DFT results

crystal; symmetry; method; result
InMg2Pd3; P-3m1; r2SCAN; "bare Drude plasma energy 7.29 eV; minimum unscreened plasma energy over polarizations 7.17 eV; lowest plasmon energy 13.87 eV; −ε_1/ε_2 at 633 nm 1.6; α_s (opaque sample) 25 %; luminous transmittance of a 10 nm thick film 53 %"
Sc3TiIr4; P4/mmm; r2SCAN; "bare Drude plasma energy 4.52 eV; minimum unscreened plasma energy over polarizations 3.24 eV; lowest plasmon energy 13.21 eV; −ε_1/ε_2 at 633 nm 0.12; α_s (opaque sample) 41 %; luminous transmittance of a 10 nm thick film 28 %"
CuNi4Sn2Y; R-3m; r2SCAN; "bare Drude plasma energy 4.66 eV; minimum unscreened plasma energy over polarizations 3.31 eV; lowest plasmon energy 13.83 eV; −ε_1/ε_2 at 633 nm 0.35; α_s (opaque sample) 37 %; luminous transmittance of a 10 nm thick film 31 %"
CaSe3Y2; Immm; r2SCAN; "bare Drude plasma energy 4.83 eV; minimum unscreened plasma energy over polarizations 3.90 eV; lowest plasmon energy 2.16 eV; width of the transparency window above the plasmon 0.27 eV; −ε_1/ε_2 at 633 nm 1.3; α_s (opaque sample) 43 %"
NPdTa3; Cmcm; r2SCAN; "bare Drude plasma energy 3.02 eV; minimum unscreened plasma energy over polarizations 2.43 eV; lowest plasmon energy 20.04 eV; α_s (opaque sample) 42 %; luminous transmittance of a 10 nm thick film 18 %; width of the photon-energy range with hyperbolic dispersion 0.00 eV"
MgPt6Al8; R-3; r2SCAN; "bare Drude plasma energy 5.16 eV; minimum unscreened plasma energy over polarizations 4.39 eV; lowest plasmon energy 18.50 eV; α_s (opaque sample) 45 %; luminous transmittance of a 10 nm thick film 38 %; width of the photon-energy range with hyperbolic dispersion 0.00 eV"
PdPtV6; Pm-3; r2SCAN; "bare Drude plasma energy 2.55 eV; lowest plasmon energy 11.11 eV; −ε_1/ε_2 at 633 nm 0.30; α_s (opaque sample) 33 %; luminous transmittance of a 10 nm thick film 13 %; mean ε2 over 800–2500 nm (interband only, no Drude term) 65"
Sr4Au3Zn; Pmm2; r2SCAN; "bare Drude plasma energy 3.69 eV; minimum unscreened plasma energy over polarizations 2.92 eV; −ε_1/ε_2 at 633 nm 1.1; α_s (opaque sample) 37 %; luminous transmittance of a 10 nm thick film 55 %; mean ε2 over 800–2500 nm (interband only, no Drude term) 31"
NiPd2; I4/mmm; r2SCAN; "bare Drude plasma energy 6.73 eV; minimum unscreened plasma energy over polarizations 6.18 eV; lowest plasmon energy 7.89 eV; −ε_1/ε_2 at 633 nm 0.81; α_s (opaque sample) 27 %; luminous transmittance of a 10 nm thick film 23 %"
Ba2FeSnO6; Fm-3m; r2SCAN+U; "bare Drude plasma energy 1.73 eV; lowest plasmon energy 1.89 eV; width of the transparency window above the plasmon 0.00 eV; α_s (opaque sample) 73 %; luminous transmittance of a 10 nm thick film 94 %; mean ε2 over 800–2500 nm (interband only, no Drude term) 8.3"
Mg8Ag2In; C2/m; r2SCAN; "bare Drude plasma energy 5.88 eV; minimum unscreened plasma energy over polarizations 5.35 eV; lowest plasmon energy 10.38 eV; −ε_1/ε_2 at 633 nm 1.7; α_s (opaque sample) 16 %; luminous transmittance of a 10 nm thick film 22 %"
Ni2Sc2Y; P4/mbm; r2SCAN; "bare Drude plasma energy 2.62 eV; minimum unscreened plasma energy over polarizations 2.20 eV; lowest plasmon energy 12.32 eV; −ε_1/ε_2 at 633 nm 0.27; α_s (opaque sample) 40 %; luminous transmittance of a 10 nm thick film 25 %"
Ni3Rh2; Immm; r2SCAN; "bare Drude plasma energy 6.15 eV; minimum unscreened plasma energy over polarizations 5.07 eV; −ε_1/ε_2 at 633 nm 0.57; α_s (opaque sample) 26 %; luminous transmittance of a 10 nm thick film 14 %; width of the photon-energy range with hyperbolic dispersion 0.00 eV"
Al2Ru2Sc; P4/mbm; r2SCAN; "bare Drude plasma energy 3.79 eV; lowest plasmon energy 18.23 eV; α_s (opaque sample) 46 %; luminous transmittance of a 10 nm thick film 28 %; width of the photon-energy range with hyperbolic dispersion 0.00 eV; mean ε2 over 800–2500 nm (interband only, no Drude term) 32"
Al4Cu2LaNi; R-3m; r2SCAN; "bare Drude plasma energy 4.96 eV; minimum unscreened plasma energy over polarizations 3.02 eV; lowest plasmon energy 14.27 eV; α_s (opaque sample) 41 %; luminous transmittance of a 10 nm thick film 25 %; width of the photon-energy range with hyperbolic dispersion 0.00 eV"
Y2Mg2Pd3; C2/m; r2SCAN; "bare Drude plasma energy 4.22 eV; minimum unscreened plasma energy over polarizations 3.87 eV; lowest plasmon energy 10.28 eV; −ε_1/ε_2 at 633 nm 0.70; α_s (opaque sample) 37 %; luminous transmittance of a 10 nm thick film 40 %"